Computed values

DFT-r2SCAN run on baddeleyite (ZrO2), C–Hf defect pair (C_O–Hf_Zr) (remark: C_O–Hf_Zr(+6) may not be converged; C_O(+6) may not be converged) finished: binding energy (positive if they attract) (C_O(+6) + Hf_Zr(0) → C_O–Hf_Zr(+6)) = 0.07 eV
DFT-r2SCAN run on zinc-blende Si0.5Ge0.5 in F-43m, Sb–O defect pair (Sb_Si–O_i), an ordered alloy finished: binding energy (positive if they attract) (Sb_Si(+1) + O_i(0) → Sb_Si–O_i(+1)) = -0.06 eV
PBE0 run on monoclinic Ga2O3, N–Ti defect pair (N_O–Ti_Ga) (remark: N_O–Ti_Ga(+4) may not be converged) finished: binding energy (positive if they attract) (N_O(+3) + Ti_Ga(+1) → N_O–Ti_Ga(+4)) = -1.40 eV
PBE0 run on HfZrO4 in Pc, Ga on Hf's site next to Sr on Hf's site, an ordered alloy finished: binding energy (positive if they attract) (Ga_Hf(-1) + Sr_Hf(-2) → Ga_Hf–Sr_Hf(-3)) = 0.06 eV